DFT results

Formula  Space group  Case  Method  Solution energy of Ir [eV]  ΔH_sol(Ir) at saturation [eV]  Lattice volume change per dissolved iridium atom [Å^3]
MgHf5N6  C2/m  dilute Ir solute  r2SCAN  3.20  3.64  9.1